| Crystal | Symmetry | Functional | Result | experiment |
|---|---|---|---|---|
| Mg7Ag2 | #164 | r²SCAN | energy above the convex hull 41 meV/atom; cohesive energy of the solid 2.05 eV/atom; Fermi-level density of states 0.29 per eV per atom; γ_band 6.21 mJ/(mol K²); ρ 3.53 g/cm^3 | - |
| ScC | #62 | r2SCAN with the coupling to phonons | r2SCAN Sommerfeld coefficient 1.75 mJ/(mol K²) | ScC (Fm-3m): Sommerfeld coefficient = 6 mJ/(mol K²) (low-temperature specific heat) |
| PrHfF7 | #4 | r2SCAN, harmonic, at constant volume | isochoric heat capacity at 298 K from r2SCAN harmonic lattice dynamics 193.5 J/(mol K) | - |
| ZnGaON | #26 | r²SCAN | Cv(50 K) 11.6 J/(mol K); Cv(100 K) 32.0 J/(mol K); Cv(200 K) 59.6 J/(mol K); Cv(298 K) 75.6 J/(mol K); Cv(600 K) 92.0 J/(mol K); Cv(1000 K) 96.8 J/(mol K) | - |
| CaThNb2O8 | #5 | r2SCAN, quasi-harmonic to first order, at constant pressure, with the electrons' part, if any | r2SCAN isobaric heat capacity at 300 K 235 J/(mol K) | - |
| Mg5Se4S | #71 | r²SCAN | Cv(50 K) 58 J/(mol K); Cv(100 K) 150 J/(mol K); Cv(200 K) 216 J/(mol K); Cv(298 K) 233 J/(mol K); Cv(600 K) 245 J/(mol K); Cv(1000 K) 248 J/(mol K) | - |
| TaPt2 | #63 | r²SCAN | phonon contribution to the entropy (T = 50 K) 18.0 J/(mol K); phonon contribution to the entropy (T = 100 K) 51.0 J/(mol K); phonon contribution to the entropy (T = 200 K) 96.3 J/(mol K); phonon contribution to the entropy (T = 298 K) 125.1 J/(mol K); phonon contribution to the entropy (T = 600 K) 176.7 J/(mol K); phonon contribution to the entropy (T = 1000 K) 214.5 J/(mol K) | - |
| Ca3Au3Ga2 | #63 | r²SCAN | energy above the convex hull 39 meV/atom; cohesive energy of the solid 3.53 eV/atom; Fermi-level density of states 0.50 per eV per atom; γ_band 9.36 mJ/(mol K²); ρ 7.80 g/cm^3; formation energy per atom including spin-orbit coupling -0.775 eV/atom | - |
| La2Zr2O7 | #12 | PET-OMAD-S (machine-learned potential) | min. optical phonon freq. at Γ (imag. as negative) 81.52 cm-1; average linear thermal expansion coefficient at 300 K 6.682 10⁻⁶/K; Grüneisen constant γ at 300 K 0.987; CP(T = 300 K) 227.3 J/(mol K); entropy (298.15 K) 267.0 J/(mol K) | La2Zr2O7 (Fd-3m): linear thermal expansion coefficient = 9.1 10⁻⁶/K (293 to 1273 K) |
| x-Ca2SiO4 | #14 | r²SCAN | phonon contribution to the entropy (T = 50 K) 8.4 J/(mol K); phonon contribution to the entropy (T = 100 K) 31.5 J/(mol K); phonon contribution to the entropy (T = 200 K) 84.0 J/(mol K); phonon contribution to the entropy (T = 298 K) 128.8 J/(mol K); phonon contribution to the entropy (T = 600 K) 228.9 J/(mol K); phonon contribution to the entropy (T = 1000 K) 312.2 J/(mol K) | Ca2SiO4 (larnite, P21/c): standard entropy = 127.6 J/(mol K) (298 K) |
| OsSbTe | #14 | r²SCAN | Cv(50 K) 20.4 J/(mol K); Cv(100 K) 49.2 J/(mol K); Cv(200 K) 66.9 J/(mol K); Cv(298 K) 71.1 J/(mol K); Cv(600 K) 73.8 J/(mol K); Cv(1000 K) 74.4 J/(mol K) | - |
| CrUSe3 | #62 | r²SCAN | energy above the convex hull 0.0 meV/atom; cohesive energy of the solid 4.58 eV/atom; Fermi-level density of states 0.46 per eV per atom; γ_band 5.40 mJ/(mol K²); ρ 7.70 g/cm^3; formation energy per atom including spin-orbit coupling -1.263 eV/atom | - |
| MgIrGe | #62 | r²SCAN | energy above the convex hull 0.0 meV/atom; cohesive energy of the solid 4.77 eV/atom; Fermi-level density of states 0.36 per eV per atom; γ_band 2.52 mJ/(mol K²); ρ 9.80 g/cm^3; formation energy per atom including spin-orbit coupling -0.518 eV/atom | - |
| Zn3WO6 | #146 | PET-MAD, harmonic, on a structure that the potential relaxed and DFT didn't | MLIP ratio of the top to the bottom of the first phonon gap (1 if gapless) 1.05; zero-point energy from a machine-learned potential 61.7 meV/atom; vibrational entropy at 298 K by a learned potential 222 J/(mol K) | - |
| Sr3Pt2Si2 | #71 | r²SCAN | energy above the convex hull 115 meV/atom; cohesive energy of the solid 4.56 eV/atom; Fermi-level density of states 0.65 per eV per atom; γ_band 10.64 mJ/(mol K²); ρ 6.52 g/cm^3; formation energy per atom including spin-orbit coupling -0.822 eV/atom | - |
| YSb5O12 | R-3m | r²SCAN | phonon contribution to the entropy (T = 50 K) 32 J/(mol K); phonon contribution to the entropy (T = 100 K) 103 J/(mol K); phonon contribution to the entropy (T = 200 K) 247 J/(mol K); phonon contribution to the entropy (T = 298 K) 369 J/(mol K); phonon contribution to the entropy (T = 600 K) 635 J/(mol K); phonon contribution to the entropy (T = 1000 K) 853 J/(mol K) | - |